1. Sc3ZrPt12 (P4/mmm, #123): DFT (r2SCAN) DOS at the Fermi level 0.59 per eV per atom
2. LaSc4Zn5 (P4/mmm, #123): DFT (r2SCAN) DOS at the Fermi level 0.82 per eV per atom
3. Pd9AuSn2 (P4/mmm, #123): DFT (r2SCAN) DOS at the Fermi level 0.73 per eV per atom
4. YSn3 (Cmcm, #63): DFT (r2SCAN) DOS at the Fermi level 0.33 per eV per atom
5. Sc4Pt (I4/m, #87): DFT (r2SCAN) DOS at the Fermi level 0.53 per eV per atom
6. cubic triuranium silicide: DFT (r2SCAN) DOS at the Fermi level 1.68 per eV per atom
7. Sc4IrIn3 (P4/mmm, #123): DFT (r2SCAN) DOS at the Fermi level 0.46 per eV per atom
8. Ag3InGa3 (P63/mmc, #194): DFT (r2SCAN) DOS at the Fermi level 0.39 per eV per atom